DFT results

AuHfO5Sc (space group P1) by DFT (r2SCAN) → volume of the unit cell 211.8 Å³, number of formula units Z 2, volume per atom 13.24 Å³
Br6Cs2KMo (space group Fm-3m) by DFT-PBEsol → cell volume V (Z = 4) 1427 Å³
Mn5O9 (space group C2/m) by r²SCAN+U → cell volume V (Z = 2) 283.6 Å³
HfSe7Sn4Te3 (space group P3m1) by rev-vdW-DF2 → unit-cell volume (Z = 1) 417.4 Å³
NbS4W (space group P-6m2) by r²SCAN+D3(BJ) → cell volume V 111.9 Å³, number of atoms in the cell 6, volume per atom 18.66 Å³
BInP2 (space group R3m) by PET-OMAD-S (machine-learned potential) → cell volume (hexagonal axes) 213.0 Å³, number of atoms in the cell 12
NbO6Sr2Ti (space group P4/mmm) by PW91 → unit cell volume 128.4 Å³, number of atoms in the cell 10
AlCuPtRu (space group P42/mmc) by optB88-vdW → unit cell volume (8 atoms) 109.1 Å³
Al2C4MoTi5 (space group P-3m1) by hybrid DFT (HSE06) → cell volume (Z = 1) 149.1 Å³
RhSiZr (space group Pnma) by DFT (LDA) → volume of the conventional unit cell (Z = 4) 185.0 Å³
Sn (space group Cmcm) by hybrid DFT (HSE06) → conventional cell volume 909.5 Å³, number of atoms in the cell 24, volume per atom 37.90 Å³
L10 FeNi by PET-OMat-S (machine-learned potential) → unit cell volume 22.38 Å³, number of formula units Z 1